DFT results

Compound  Symmetry  Theory  Unit cell volume (6 atoms) [Å³]
Co2Fe  P21/m  GGA-PBEsol  60.35